First-principles data

According to HSE06 with spin–orbit coupling, conduction-band electrons in Sr2HfS4 [Pbam] has a peak τ-scaled power factor σS²/τ at 300 K under the constraint abs(S) ≥ 100 μV K⁻¹ of 6.5 ×10¹⁰ W/(m K² s). According to HSE06, free holes in rock-salt ErBi has a peak thermoelectric power factor per relaxation time at 300 K of 0.30 ×10¹⁰ W/(m K² s), a peak thermoelectric power factor per relaxation time at 600 K of 1.1 ×10¹⁰ W/(m K² s) and a peak thermoelectric power factor per relaxation time at 900 K of 2.2 ×10¹⁰ W/(m K² s). According to r2SCAN with spin–orbit coupling, conduction-band electrons in ZrRhBi [F-43m] (remark: The undoped crystal's own electrons and holes change the coefficient by 10 μV/K or more up to 10¹⁸ per cm³ at 900 K, and the second set's often at heavier doping and lower temperature too. Those values hang on the gap, and on giving electrons and holes the same relaxation time. HSE06 gives these bands a gap of 1.25 eV) has a peak thermoelectric power factor per relaxation time at 300 K of 22 ×10¹⁰ W/(m K² s), a peak thermoelectric power factor per relaxation time at 600 K of 61 ×10¹⁰ W/(m K² s) and a peak thermoelectric power factor per relaxation time at 900 K of 93 ×10¹⁰ W/(m K² s). According to HSE06, free holes in DyPdSb [P6_3mc] has a peak thermoelectric power factor per relaxation time at 300 K of 1.1 ×10¹⁰ W/(m K² s), a peak thermoelectric power factor per relaxation time at 600 K of 3.4 ×10¹⁰ W/(m K² s) and a peak thermoelectric power factor per relaxation time at 900 K of 6.0 ×10¹⁰ W/(m K² s). According to r2SCAN with spin–orbit coupling, free holes in Bi2Sn4Se7 [C2/m] (remark: The undoped crystal's own electrons and holes change the coefficient by 10 μV/K or more up to 10²⁰ per cm³ at 300 K, up to 10²⁰ at 600 K and up to 10²¹ at 900 K, and the second set's often at heavier doping and lower temperature too. Those values, of which some even have their sign reversed, hang on the overlap, and on giving electrons and holes the same relaxation time. r2SCAN can close a real gap. HSE06 gives these bands no gap) has a peak thermoelectric power factor per relaxation time at 300 K of 8.8 ×10¹⁰ W/(m K² s), a peak thermoelectric power factor per relaxation time at 600 K of 8.7 ×10¹⁰ W/(m K² s) and a peak thermoelectric power factor per relaxation time at 900 K of 13 ×10¹⁰ W/(m K² s). At the HSE06 with spin–orbit coupling level, conduction-band electrons in Ca3Lu4O9 [R3] shows a peak thermoelectric power factor per relaxation time at 300 K of 2.7 ×10¹⁰ W/(m K² s), a peak thermoelectric power factor per relaxation time at 600 K of 7.3 ×10¹⁰ W/(m K² s) and a peak thermoelectric power factor per relaxation time at 900 K of 13 ×10¹⁰ W/(m K² s). At the r2SCAN with spin–orbit coupling level, free holes in NaBeB3O6 [Pna2_1] (remark: The holes are so heavy that they may hop rather than move in bands, which the calculation assumes) shows a peak thermoelectric power factor per relaxation time at 300 K of 6.7 ×10¹⁰ W/(m K² s), a peak thermoelectric power factor per relaxation time at 600 K of 6.1 ×10¹⁰ W/(m K² s) and a peak thermoelectric power factor per relaxation time at 900 K of 5.8 ×10¹⁰ W/(m K² s). At the r2SCAN with spin–orbit coupling level, conduction-band electrons in cristobalite-like GeSe2 [I-42d] shows a peak τ-scaled power factor σS²/τ at 600 K under the constraint abs(S) ≥ 100 μV K⁻¹ of 19 ×10¹⁰ W/(m K² s).